PBEsol+DMFT at 600 K with J = 0.3 eV run on Ca1 Ni4 O6 in Cmcm, j: 0.3, double counting: following, bands: pbesol, kelvin: 600 finished: magnetic ions' share of the states at the poorer edge of the gap by DMFT, taken as 0 if there is no gap or a wide band sets it = 0.00 %
GGA-PBEsol run on Cd3 Mg2 Se1 Te4 in R3m, +2.4% (10-10) biaxial strain, out-of-plane dimension fixed (remark: without LO-TO splitting) finished: highest zone-center phonon frequency = 279 cm⁻¹
r2SCAN with HSE06 band edges run on LaV3O9 in P21/m, V vacancy, site 2e at 0.74 0.25 0.35 finished: unpaired electrons (charge +1) = 0.00, unpaired electrons (charge 0) = 1, unpaired electrons (charge -1) = 2, unpaired electrons (charge -2) = 1, unpaired electrons (charge -3) = 0.00, unpaired electrons (charge -5) = 0.00
GGA-PBEsol run on Al1 Ga1 Se4 Zn1 in I-4 finished: bulk modulus = 42 GPa
HISS run on TaTiMo2Si4 in Pm finished: density of states within about 0.2 eV of the Fermi level = 0.315 states/eV per atom
r2SCAN+rVV10 run on Bi3 In2 in P1 finished: resistivity times mean free path along worst axis = 25.9 ×10⁻¹⁶ Ω m²
r2SCAN with HSE06 band edges run on orthorhombic Zr2WO4(PO4)2, C replacing O (CO), Wyckoff position 8d at (0.07, 0.35, 0.87) finished: transition level above valence band (+4/+3) = 1.60 eV, transition level below conduction band (+4/+3) = 3.68 eV, transition level above valence band (+1/0) = 2.79 eV, transition level below conduction band (+1/0) = 2.49 eV, transition level above valence band (0/-1) = 3.27 eV, transition level below conduction band (0/-1) = 2.01 eV
r2SCAN+rVV10 run on Gd1 P1 S2 Se2 in P-1 finished: hole mass (at 13° from b) = 0.88 m_e, hole mass (at 15° from the normal to the ab plane) = 1.6 m_e, hole mass (at 8° from a) = 3.3 m_e
DFT-LDA run on O4 Ti1 W1 in P21212 finished: calculated band gap = 0.00 eV
PET-OMAD-S (machine-learned potential) run on Cd1 In1 P1 Se1 in R3m, -4.5% axial strain in the [0001] direction finished: volume = 26.1 Å³ per atom
r2SCAN with independent particles and HSE06's gap run on Po1 S23 Sn12 in R3, gap: HSE06, wavelength: 589, thickness: 500 finished: spread of the onset of absorption between polarisations = 0.03 eV, absorption coefficient at 589 nm = 3.68 per μm, limiting solar efficiency of a film 500 nm thick = 22.5 %, electronic permittivity by independent particles = 7.77
r²SCAN run on Ag4Hg3Sn2Se9 in P1 finished: formation energy = -0.27 eV per atom